Simulation summary

We ran r2SCAN on W<sub>2</sub>AgK<sub>3</sub>O<sub>8</sub> (C2/c) and found that its conventional cell volume (Z = 4) is 961.5 Å³. We ran PBEsol on NaLa2TlS4 (P2/m) and found that its volume of the conventional unit cell (Z = 1) is 214.3 Å³ and its volume per atom is 26.79 Å³.